According to r2SCAN meta-GGA, a Pt3Sn/AlN(000-1) Schottky contact has an interfacial energy of 1.71 J m-2.

According to r2SCAN meta-GGA, a HfRh/c-BN(001) Schottky contact has an interfacial energy of 2.73 J m-2.

At the r2SCAN meta-GGA level, a MoSi2/CdTe(110) Schottky contact shows an interfacial energy of 2.25 J m-2.

At the r2SCAN meta-GGA level, V3Pt on ZnO(0001) shows an interfacial energy of -0.05 J m-2.

At the r2SCAN meta-GGA level, a Ca/AlGaAs2(001) Schottky contact shows an interfacial energy of -2.74 J m-2.

According to r2SCAN meta-GGA, a Sc3CoC4/SiGe(001) Schottky contact has an interfacial energy of 0.22 J m-2.

According to r2SCAN meta-GGA, a ScNiSi/6H-SiC(0001) Schottky contact has an interfacial energy of 1.79 J m-2.

According to r2SCAN meta-GGA, a ZrNi/β-Ga2O3(-201) Schottky contact has an interfacial energy of -3.91 J m-2.

According to r2SCAN meta-GGA, a TaC/In2AsP(110) Schottky contact has an interfacial energy of 1.26 J m-2.

According to r2SCAN meta-GGA, a CrB/H-terminated diamond(110) Schottky contact has an interfacial energy of 2.75 J m-2.

At the r2SCAN meta-GGA level, a W2B/3C-SiC(110) Schottky contact shows an interfacial energy of 2.94 J m-2.

According to r2SCAN meta-GGA, a NiP/GaAs(001) Schottky contact has an interfacial energy of 1.26 J m-2.

At the r2SCAN meta-GGA level, a CaSi/Si(001) Schottky contact, with As segregation shows an interfacial energy of 0.40 J m-2.

At the r2SCAN meta-GGA level, an α-FeSi2/ZnO(10-10) Schottky contact shows an interfacial energy of -0.45 J m-2.

At the r2SCAN meta-GGA level, a Pd5In3/4H-SiC(000-1) Schottky contact shows an interfacial energy of 1.22 J m-2.

At the r2SCAN meta-GGA level, an Y2C/6H-SiC(0001) Schottky contact shows an interfacial energy of 1.13 J m-2.

According to r2SCAN meta-GGA, a Bi/AlGaSb2(110) Schottky contact has an interfacial energy of 0.63 J m-2.

According to r2SCAN meta-GGA, a Hf3Rh5/AlGaN2(0001) Schottky contact has an interfacial energy of 1.53 J m-2.

According to r2SCAN meta-GGA, a CoSi2/In2AsP(110) Schottky contact has an interfacial energy of 1.40 J m-2.

At the r2SCAN meta-GGA level, an Y5Sn3/c-BN(110) Schottky contact shows an interfacial energy of 2.57 J m-2.

At the r2SCAN meta-GGA level, an YNi/AlGaN2(000-1) Schottky contact shows an interfacial energy of -0.55 J m-2.

According to r2SCAN meta-GGA, ZrB2 on 6H-SiC(0001) has an interfacial energy of 1.45 J m-2.

According to r2SCAN meta-GGA, a Ga/CdZnTe2(001) Schottky contact has an interfacial energy of 0.40 J m-2.

At the r2SCAN meta-GGA level, a MoRh3/diamond(001) Schottky contact shows an interfacial energy of 3.51 J m-2.

According to r2SCAN meta-GGA, an Y3Si5/InGaAs2(001) Schottky contact has an interfacial energy of 0.00390 J m-2.

At the r2SCAN meta-GGA level, a Ti/Si(110) Schottky contact shows an interfacial energy of -1.31 J m-2.

At the r2SCAN meta-GGA level, W on Si(001) shows an interfacial energy of 1.58 J m-2.

According to r2SCAN meta-GGA, a NiSb/β-Ga2O3(100) Schottky contact has an interfacial energy of 1.27 J m-2.

According to r2SCAN meta-GGA, a Pt3In/ZnO(0001) Schottky contact has an interfacial energy of 0.83 J m-2.

At the r2SCAN meta-GGA level, LaSi on Si(001), with segregated Ca shows an interfacial energy of 0.38 J m-2.

At the r2SCAN meta-GGA level, a Ni3Si/AlGaN2(000-1) Schottky contact shows an interfacial energy of 2.16 J m-2.

According to r2SCAN meta-GGA, a NiSi/CdSe(0001) Schottky contact has an interfacial energy of 1.42 J m-2.